First-principles data

| crystal | space group | theory | result |
|---|---|---|---|
| MgVF₄ | Cmmm, no. 65 | r2SCAN+U | vibrational entropy S_vib at T = 50 K 5.4 J/(mol K); vibrational entropy S_vib at T = 100 K 26.4 J/(mol K); vibrational entropy S_vib at T = 200 K 78.6 J/(mol K); vibrational entropy S_vib at T = 298 K 123.0 J/(mol K); vibrational entropy S_vib at T = 600 K 217.2 J/(mol K); vibrational entropy S_vib at T = 1000 K 291.0 J/(mol K) |
| Nb₆FeAl | Pm3̄, no. 200 | DFT (r2SCAN) | hull distance 27 meV atom⁻¹; cohesive energy (E_coh) 5.97 eV atom⁻¹; DOS at the Fermi level 0.76 per eV per atom; unrenormalised electronic heat capacity coefficient 14.40 mJ/(mol K²); mass density 7.83 g/cm3 |